First-principles data

When Cu at infinite dilution in tantalum vanadium carbide (Ta2V2C3) (C2/m, monoclinic) is calculated with r2SCAN, the dissolution energy of copper is 2.36 eV, the dissolution energy of copper at saturation is 2.36 eV, the change in crystal volume on incorporating a single copper impurity is 0.9 Å^3 and the heat of solution at saturation minus that from the element is 0.00 eV. When Cu at infinite dilution in scandium tungsten boride (ScWB2) (Cmcm, orthorhombic) is calculated with r2SCAN, the dissolution energy of copper is 1.13 eV, the dissolution energy of copper at saturation is 1.28 eV, the change in crystal volume on incorporating a single copper impurity is -0.6 Å^3 and the heat of solution at saturation minus that from the element is 0.15 eV. When a dilute Cu solute in Zr4CN3 (Pm-3m) is calculated with r2SCAN, the dissolution energy of copper is 1.74 eV, the dissolution energy of copper at saturation is 1.86 eV, the change in crystal volume on incorporating a single copper impurity is 8.9 Å^3 and the heat of solution at saturation minus that from the element is 0.11 eV.